Formula & Symmetry & System & Method & Remark & Result \\
\hline
K$_{3}$Bi$_{2}$PuSe$_{6}$ & C2/m & - & r2SCAN+rVV10 & - & electron band mass 21.00 m_e \\
Sm$_{2}$O$_{2}$(CN$_{2}$) & P$\bar{3}$m1 & H at an interstitial site (H$_\text{i}$) & DD-RSH-CAM & 4f levels left out & trap level E$_{t}$ − E$_{v}$ (+/−) 3.64 eV; trap depth E$_{c}$ − E$_{t}$ (+/−) 2.46 eV \\
CoNb$_{2}$O$_{6}$ & Pbcn & - & r2SCAN+rVV10 & - & E$_{f}$ -2.59 eV/atom \\
SrMg4Ge3 & P4/mmm & - & DFT-PBEsol & - & E$_{f}$ -0.41 eV/atom \\
a-Co$_{65}$B$_{25}$Si$_{10}$ & - & - & DFT-r2SCAN & a learned potential made the glass & harmonic vibrational heat capacity per unit mass at 100 K 0.219 J g⁻¹ K⁻¹; harmonic vibrational heat capacity per unit mass at 150 K 0.326 J g⁻¹ K⁻¹; harmonic vibrational heat capacity per unit mass at 200 K 0.396 J g⁻¹ K⁻¹; harmonic vibrational heat capacity per unit mass at 250 K 0.441 J g⁻¹ K⁻¹; harmonic vibrational heat capacity per unit mass at 300 K 0.472 J g⁻¹ K⁻¹; harmonic vibrational heat capacity per unit mass at 400 K 0.509 J g⁻¹ K⁻¹ \\
ScPd2Al3 & P6/mmm & - & time-dependent r2SCAN & - & energy loss at the strongest EEL peak by time-dependent density functional theory 17.3 eV \\
MgS/Zn$_{0.5625}$Mg$_{0.4375}$S$_{0.6875}$Se$_{0.3125}$ grown on MgS(001) & - & - & HSE06 with spin–orbit coupling & - & band offset CBM(Zn$_{0.5625}$Mg$_{0.4375}$S$_{0.6875}$Se$_{0.3125}$) − CBM(MgS) -0.318 eV; band offset VBM(MgS) − VBM(Zn$_{0.5625}$Mg$_{0.4375}$S$_{0.6875}$Se$_{0.3125}$) -0.968 eV; computed bandgap of MgS 4.539 eV; computed bandgap of Zn$_{0.5625}$Mg$_{0.4375}$S$_{0.6875}$Se$_{0.3125}$ 3.253 eV \\
Ti$_{2}$TaC$_{2}$ & C2/c & - & DFT-r2SCAN & - & K$_{0}$ 202 GPa \\